{"compound": "monoclinic Na2Lu2B2TeO10", "space_group": "P2_1/c", "method": "DFT (r2SCAN)", "Fröhlich α (electrons)": 2.62, "e⁻ polaron binding energy [meV]": 167, "polaron mass for electrons [m₀]": 1.1, "mean energy of the longitudinal polar phonons [meV]": 61}
{"compound": "orthorhombic Li2ZnGeO4", "space_group": "Pmn2_1", "method": "DFT (r2SCAN)", "Fröhlich α (electrons)": 1.44, "e⁻ polaron binding energy [meV]": 114, "polaron mass for electrons [m₀]": 0.52, "hole Fröhlich coupling constant": 4.80, "stabilisation energy of the hole polaron [meV]": 401, "hole polaron effective mass [m₀]": 18}
{"compound": "rhombohedral LaAgSeS", "space_group": "R-3m", "method": "r²SCAN+rVV10 and r²SCAN", "Fröhlich α (electrons)": 1.30, "e⁻ polaron binding energy [meV]": 34, "polaron mass for electrons [m₀]": 0.62, "hole Fröhlich coupling constant": 1.95, "stabilisation energy of the hole polaron [meV]": 52, "hole polaron effective mass [m₀]": 1.5}
{"compound": "RbTbS2", "space_group": "R-3m", "method": "r²SCAN+rVV10 and r²SCAN", "Fröhlich α (electrons)": 1.97, "e⁻ polaron binding energy [meV]": 70, "polaron mass for electrons [m₀]": 0.80, "hole Fröhlich coupling constant": 2.37, "stabilisation energy of the hole polaron [meV]": 84, "hole polaron effective mass [m₀]": 1.4}
{"compound": "monoclinic AsOF", "space_group": "Cc", "method": "r²SCAN+rVV10 and r²SCAN", "Fröhlich α (electrons)": 2.36, "e⁻ polaron binding energy [meV]": 148, "polaron mass for electrons [m₀]": 1.6, "hole Fröhlich coupling constant": 3.72, "stabilisation energy of the hole polaron [meV]": 225, "mean energy of the longitudinal polar phonons [meV]": 60}
{"compound": "O-form P2O5", "method": "DFT (r2SCAN)", "Fröhlich α (electrons)": 1.77, "e⁻ polaron binding energy [meV]": 174, "polaron mass for electrons [m₀]": 0.76, "hole Fröhlich coupling constant": 6.80, "mean energy of the longitudinal polar phonons [meV]": 96}
{"compound": "cubic BaSr3F8", "space_group": "Pm-3m", "method": "DFT (r2SCAN)", "Fröhlich α (electrons)": 3.96, "e⁻ polaron binding energy [meV]": 194, "polaron mass for electrons [m₀]": 1.4, "hole Fröhlich coupling constant": 9.28, "mean energy of the longitudinal polar phonons [meV]": 46}
{"compound": "MgTiSiO5", "space_group": "Cc", "method": "DFT (r2SCAN)", "Fröhlich α (electrons)": 5.69, "hole Fröhlich coupling constant": 7.17, "mean energy of the longitudinal polar phonons [meV]": 77}
{"compound": "cubic Zr3Ni3Sb4", "space_group": "I-43d", "method": "DFT (r2SCAN)", "Fröhlich α (electrons)": 0.185, "e⁻ polaron binding energy [meV]": 4.3, "polaron mass for electrons [m₀]": 0.48, "hole Fröhlich coupling constant": 0.330, "stabilisation energy of the hole polaron [meV]": 7.7, "mean energy of the longitudinal polar phonons [meV]": 23}
{"compound": "monoclinic Sr2Pt(OH)8", "space_group": "P2_1/c", "method": "DFT (r2SCAN)", "Fröhlich α (electrons)": 7.13, "hole Fröhlich coupling constant": 11.5, "mean energy of the longitudinal polar phonons [meV]": 48}